Al₂Ba₃Si₂ (Immm) / r2SCAN meta-GGA / ħω_p 2.1 eV / square root of the mean-square Fermi velocity 0.37 ×10⁶ m/s / spin-summed Fermi-level DOS 0.40 per eV per atom / Eliashberg coupling constant λ 0.33 / electron-phonon coupling parameter for transport 0.35 / phonon energy ħω where cumulative λtr(ω) reaches λtr/2 18 meV
CaLaPt₂ (Amm2) / r2SCAN meta-GGA / a-axis plasma energy 4.3 eV / ħω_p,b 4.2 eV / plasma frequency ωp along c 3.6 eV
α-Ta5Si3 (I4/mcm) / PBEsol + SOC / a-axis plasma energy 1.8 eV / plasma frequency ωp along c 2.4 eV
Zr3RhIrIn3 (P-6) / PBEsol + SOC / a-axis plasma energy 2.2 eV / plasma frequency ωp along c 4.4 eV
SrAu2 (Imma) / r2SCAN meta-GGA / ħω_p 4.7 eV / square root of the mean-square Fermi velocity 0.87 ×10⁶ m/s / spin-summed Fermi-level DOS 0.28 per eV per atom / Eliashberg coupling constant λ 0.31 / electron-phonon coupling parameter for transport 0.31 / phonon energy ħω where cumulative λtr(ω) reaches λtr/2 5.2 meV
Ga₂Sc₂Te (R3̄m) / PBEsol + SOC / ħω_p 2.7 eV / square root of the mean-square Fermi velocity 0.54 ×10⁶ m/s / spin-summed Fermi-level DOS 0.20 per eV per atom / Eliashberg coupling constant λ 0.14 / electron-phonon coupling parameter for transport 0.15 / phonon energy ħω where cumulative λtr(ω) reaches λtr/2 23 meV
Rh₂TaZn (I4/mmm) / PBEsol + SOC / ħω_p 4.9 eV / square root of the mean-square Fermi velocity 0.65 ×10⁶ m/s / spin-summed Fermi-level DOS 0.31 per eV per atom / Eliashberg coupling constant λ 0.23 / electron-phonon coupling parameter for transport 0.26 / phonon energy ħω where cumulative λtr(ω) reaches λtr/2 15 meV
B₄Ca₂Rh₅ (Fmmm) / r2SCAN meta-GGA / a-axis plasma energy 3.5 eV / ħω_p,b 3.3 eV / plasma frequency ωp along c 3.8 eV
η-Ni₃Ti / r2SCAN meta-GGA / a-axis plasma energy 1.8 eV / plasma frequency ωp along c 2.2 eV
As₂BaCu₂ (I4/mmm) / r2SCAN meta-GGA / a-axis plasma energy 4.7 eV / plasma frequency ωp along c 3.3 eV
AsZr₃ (P4₂/n) / DFT (PBEsol) / a-axis plasma energy 1.5 eV / plasma frequency ωp along c 1.7 eV
RuSb₂Zr₆ (P6̄2m) / r2SCAN meta-GGA / a-axis plasma energy 2.0 eV / plasma frequency ωp along c 4.3 eV
Al₅LaNi₂ (Immm) / r2SCAN meta-GGA / a-axis plasma energy 5.3 eV / ħω_p,b 4.4 eV / plasma frequency ωp along c 4.9 eV
half-Heusler BiNiZr / r2SCAN meta-GGA / ħω_p 4.2 eV / square root of the mean-square Fermi velocity 0.45 ×10⁶ m/s / logarithmic average phonon frequency ω_log 12 meV / λ-weighted rms phonon frequency √⟨ω²⟩ 14 meV / λ⟨ω²⟩ 130 meV² / phonon energy at 50% of the integrated e-ph coupling strength λ 13 meV
LiRuSn4 (I4/mcm) / r2SCAN meta-GGA / a-axis plasma energy 3.0 eV / plasma frequency ωp along c 4.8 eV
CaF2-type CoSi₂ / r2SCAN meta-GGA / ħω_p 6.6 eV / square root of the mean-square Fermi velocity 0.80 ×10⁶ m/s / spin-summed Fermi-level DOS 0.32 per eV per atom / Eliashberg coupling constant λ 0.39 / electron-phonon coupling parameter for transport 0.38 / phonon energy ħω where cumulative λtr(ω) reaches λtr/2 33 meV; vs experiment: plasma energy = 5.8 eV (optical)
Pt₅SiTl (P4/mmm) / r2SCAN meta-GGA / a-axis plasma energy 4.9 eV / plasma frequency ωp along c 4.0 eV
Ca₂Ge₃Pt (P6/mmm) / r2SCAN meta-GGA / ħω_p 3.3 eV / square root of the mean-square Fermi velocity 0.64 ×10⁶ m/s / logarithmic average phonon frequency ω_log 13 meV / λ-weighted rms phonon frequency √⟨ω²⟩ 17 meV / λ⟨ω²⟩ 84 meV² / phonon energy at 50% of the integrated e-ph coupling strength λ 11 meV
AlNi₃Pt₄ (I4/mmm) / DFT (PBEsol) / spin-resolved plasma frequency (majority channel) 2.9 eV / e–ph coupling parameter λ_maj of majority-spin electrons 0.16 / majority-spin transport electron-phonon coupling constant 0.18 / ħω_p (minority spin) 2.8 eV / minority-spin DOS at EF 0.81 per eV per atom / electron-phonon coupling strength in the minority spin channel 0.37
Al₁₆Pd₇Ti₆ (Fm3̄m) / r2SCAN meta-GGA / ħω_p 2.7 eV / square root of the mean-square Fermi velocity 0.38 ×10⁶ m/s / spin-summed Fermi-level DOS 0.29 per eV per atom / electron-phonon coupling parameter for transport 0.59 / phonon energy ħω where cumulative λtr(ω) reaches λtr/2 11 meV / phonon energy at which the cumulative resistivity at 77 K reaches 50% of its total 7.5 meV
B₄La₂Rh₅ (Fmmm) / r2SCAN meta-GGA / a-axis plasma energy 2.2 eV / ħω_p,b 3.7 eV / plasma frequency ωp along c 1.9 eV